DFT results

Crystal & Space group & Theory & Remark & Result \\
\hline
hexagonal Fe₃Ge & - & DFT (r2SCAN) & - & cell volume 97.97 Å³; number of formula units Z 2 \\
Li₂CuP & Fm3̄m, cubic & DFT (PBEsol) & - & cell volume V 191.0 Å³; number of formula units Z 4 \\
Ca₂Ir₂Al & Immm, orthorhombic & DFT (r2SCAN) & - & volume of the conventional unit cell 204.9 Å³; number of atoms in the cell 10; volume per atom 20.49 Å³ \\
Zn₂ZrF₈ & C2/m, monoclinic & DFT (PBEsol) & - & conventional cell volume (Z = 2) 279.5 Å³ \\
Li6Si2O7 & P-421m & DFT (r2SCAN) & - & unit cell volume 285.9 Å³; number of atoms in the cell 30 \\
V2Ti2CN3 & Pmm2 & PET-MAD-S 1.6 (machine-learned potential) & - & cell volume V 73.72 Å³; number of atoms in the cell 8; volume per atom 9.215 Å³ \\
Pr₂C₂Te & C2/c, monoclinic & DFT (r2SCAN) & - & unit cell volume (Z = 4) 463.0 Å³ \\
MnNb₄N₅ & R3m, rhombohedral & DFT (r2SCAN) & - & conventional cell volume (hexagonal axes, 60 atoms) 633.6 Å³ \\
t-tellurium & - & SevenNet-0 (machine-learned potential) & doubtful: it relaxed to a cell whose proportions differ from the given one's by over 8% & conventional cell volume (3 atoms) 98.21 Å³; volume per atom 32.74 Å³ \\
PbCdI₄ & C2/m, monoclinic & r2SCAN+rVV10 & - & cell volume 472.2 Å³; number of atoms in the cell 12 \\
Cs₂Na₂Bi & R3̄m, rhombohedral & r2SCAN+rVV10 & - & cell volume (hexagonal axes, Z = 3) 859.8 Å³ \\
BaCuP & P6₃/mmc, hexagonal & PET-OMat-S (machine-learned potential) & - & unit cell volume (Z = 2) 142.4 Å³ \\
SrTl₂P₂ & C2/m, monoclinic & PET-MAD-S 1.6 (machine-learned potential) & - & volume of the unit cell 278.6 Å³; number of atoms in the cell 10; volume per atom 27.86 Å³ \\
PdMnO₂ & R3̄m, rhombohedral & DFT (PBEsol) & doubtful & volume of the conventional unit cell (hexagonal axes, Z = 3) 125.1 Å³; volume per atom 10.42 Å³ \\
Ta₂Nb₂CN & P3m1, trigonal & DFT (PBEsol) & - & unit cell volume 81.10 Å³; number of formula units Z 1 \\
Ti₃RePt₂ & P4/mmm, tetragonal & DFT (r2SCAN) & - & unit-cell volume (6 atoms) 92.44 Å³ \\
WIn₂AsO₈ & Cmmm, orthorhombic & DFT (PBEsol) & - & volume of the conventional unit cell (Z = 2) 282.8 Å³; volume per atom 11.78 Å³ \\
TiO₂ (titanium dioxide) & Fd3̄m, cubic & DFT (PBEsol) & - & volume of the conventional unit cell (Z = 8) 578.7 Å³ \\
ordered In₀.₂₅Ga₀.₂₅Al₀.₅P & P3m1, trigonal & MACE-MPA-0 (machine-learned potential) & - & cell volume 178.0 Å³; number of atoms in the cell 8 \\
Mg2AlTi9N12 & P2/m & DFT (r2SCAN) & - & unit cell volume 225.8 Å³; number of formula units Z 1; volume per atom 9.410 Å³ \\
Ta₂Se₃ & P2₁/m, monoclinic & DFT (r2SCAN) & - & conventional cell volume 203.5 Å³; number of atoms in the cell 10 \\
WCoCuAl & Pmm2, orthorhombic & optB86b-vdW & - & unit cell volume (4 atoms) 50.98 Å³ \\
Sc₂Co₃Pt & R3̄m, rhombohedral & SevenNet-l3i5 (machine-learned potential) & - & unit cell volume (hexagonal axes, Z = 3) 265.8 Å³ \\
CaPdAgZn & R3m, rhombohedral & PET-MAD-S 1.6 (machine-learned potential) & - & unit cell volume (hexagonal axes, 12 atoms) 248.6 Å³ \\
Ta₂O₅ (tantalum pentoxide) & Pmmn, orthorhombic & DFT (PBE) & - & unit cell volume 198.0 Å³; number of formula units Z 2; volume per atom 14.14 Å³ \\
CaMo₅O₈ & P2₁/c, monoclinic & DFT (r2SCAN) & - & conventional cell volume (56 atoms) 642.3 Å³ \\
ErFeO3 & Pnma & r2SCAN+D4 & - & cell volume V 218.2 Å³; number of formula units Z 4 \\
BaSc₂Te₄ & Cccm, orthorhombic & DFT (PBEsol) & - & unit-cell volume (28 atoms) 1035 Å³ \\
AcVO₄ & I4₁/amd, tetragonal & r2SCAN+rVV10 & - & cell volume (24 atoms) 388.1 Å³ \\
Lu2ScAlO6 & P4/mmm & DFT (PBEsol) & - & cell volume 109.3 Å³; number of formula units Z 1 \\
TiCuSn & I4/mmm, tetragonal & DFT (r2SCAN) & - & unit-cell volume 206.9 Å³; number of formula units Z 4 \\
ordered PbS₀.₄Se₀.₆ & C2/m, monoclinic & LAK & - & unit cell volume 605.6 Å³; number of atoms in the cell 20; volume per atom 30.28 Å³ \\